First-principles data

Q: What does DFT-PBE give for the vanadium tin sulfide VSn3S8 (R-3m)?
A: The unit cell volume (hexagonal axes, 36 atoms) is 841.2 Å³.